Computed values

## monoclinic Mg₃Al₁₄O₂₄ (Cm)
r2SCAN results
remark: signs depend on the cell's orientation
electronic contribution to the Pockels coefficient r13: 0.01 pm/V
electronic contribution to the Pockels coefficient r33: 0.02 pm/V
electronic contribution to the Pockels coefficient r53: 0.04 pm/V
electronic contribution to the Pockels coefficient r31: 0.04 pm/V
electronic contribution to the Pockels coefficient r42: -0.04 pm/V
electronic contribution to the Pockels coefficient r11: -0.02 pm/V

## triclinic Sn(PF₆)F (P1)
r2SCAN+rVV10 and r2SCAN results
Raman shift of the strongest line: 724 1/cm
percent area of the most intense Raman band: 24
absolute Raman scattering efficiency of the strongest line: 37 ×10⁻⁹ per cm per sr
Raman scattering efficiency dS/dΩ summed over all modes: 150 ×10⁻⁹ per cm per sr
average electronic dielectric constant: 2.51

## monoclinic Ca₂SnMoO₆ (P2₁/c)
r2SCAN results
electron effective mass m*: 4.50 mₑ

## tetragonal Sr₂TiRh₄As₃ (P4̄m2)
r2SCAN results
density of electronic states at ε_F: 0.53 per eV per atom

## rhombohedral Ba₃Ti₄O₉ (R3̄m), neutral Ti vacancy (site 1 of 2), 32-atom cell, from the pure elements
PBEsol results
E_f: 2.22 eV

## monoclinic CuInMo₂O₈ (C2/c)
r2SCAN results
B/G ratio: 2.79
P-wave velocity V_P: 5.72 km/s
sound velocity v_T (shear mode): 2.82 km/s
Debye-averaged speed of sound: 3.16 km/s
θ_D: 418 K
lower limit of lattice thermal conductivity: 1.2 W m-1 K-1

## CoAgCu3 (R3m)
MACE-MPA-0 (machine-learned potential) results
softest optical mode frequency at q = 0 (negative if unstable): 52.15 1/cm

## Ru(0001)–MoN-terminated MoN(112̄0) (δ-MoN structure) interface
r2SCAN+rVV10 results
separation work: 4.41 J/m2
work of adhesion (capped at twice the metal surface energy): 4.41 J/m2
θ_c: 69 degrees
interfacial separation: 1.89 Å